DFT results

## palladium uranium selenide (Pd₃USe₄) (Pm-3n, #223)
r2SCAN, at 300 K with vibrations results
volume at 300 K with vibrations by r2SCAN: 21.70 Å³ per atom

## lanthanum gallium germanide (La₂Ga₂Ge₃) (C2/m, #12)
r2SCAN, at 300 K with vibrations results
volume at 300 K with vibrations by r2SCAN: 24.09 Å³ per atom